Simulation summary

Calculations on zircon-type LuVO₄ with DFT-PBEsol yield a unit cell volume of 304.7 Å³, a number of formula units Z of 4 and a volume per atom of 12.70 Å³.

With DFT-r2SCAN, we obtain for Sr₂CaPt₄Ga₃ (P-4m2, #115) a unit cell volume (10 atoms) of 211.4 Å³.

With DFT-PBEsol, we obtain for alpha-CsReO₄ (I4₁/amd, #141) a unit cell volume of 507.9 Å³ and a number of formula units Z of 4.

With DFT-r2SCAN, we obtain for V₂MnCo₃Ga₂ (Pn-3m, #224) a unit cell volume (16 atoms) of 189.9 Å³ and a volume per atom of 11.87 Å³.

With r²SCAN+rVV10, we obtain for CsTlSnCl6 (F-43m) a unit cell volume of 1023 Å³, a number of formula units Z of 4 and a volume per atom of 28.41 Å³.

With r²SCAN+rVV10, we obtain for NaGa₃Te₅ (P2₁3, #198) a unit cell volume of 1080 Å³ and a number of formula units Z of 4.

Calculations on BaSrTi₂O₆ (P4/mmm, #123) with DFT-PBEsol yield a unit cell volume of 122.4 Å³ and a number of atoms in the cell of 10.

Calculations on Y4In2O9 (Cmc21) with DFT-HSE06 yield a unit cell volume of 854.4 Å³ and a number of atoms in the cell of 60.

With PET-OMat-S (machine-learned potential), we obtain for TiMoN2 (P-3m1) a unit cell volume (Z = 1) of 39.67 Å³ and a volume per atom of 9.918 Å³.

Calculations on SiGe5N8 (Pm) with PET-OMat-S (machine-learned potential) yield a unit cell volume (14 atoms) of 172.7 Å³.

With PET-OMat-S (machine-learned potential), we obtain for Cd₂PCl (R3m, #160) a unit cell volume (hexagonal axes) of 353.9 Å³ and a number of formula units Z of 3.

Calculations on Si₄Se₃S (Pmn2₁, #31) with DFT-HSE06 yield a unit cell volume of 332.6 Å³, a number of formula units Z of 2 and a volume per atom of 20.79 Å³.

Calculations on Y₂CuAgSe₄ (Pm, #6) with MACE-MPA-0 (machine-learned potential) yield a unit cell volume (Z = 1) of 202.2 Å³.

Calculations on WC-type TaN with DFT-PBEsol yield a unit cell volume (2 atoms) of 21.26 Å³.

With r²SCAN+rVV10, we obtain for Sr₅CaGe₂O₂ (I4/mmm, #139) a unit cell volume (20 atoms) of 490.7 Å³.

Calculations on La₂Ni₂In (P4/mbm, #127) with SevenNet-0 (machine-learned potential) yield a unit cell volume (10 atoms) of 227.0 Å³.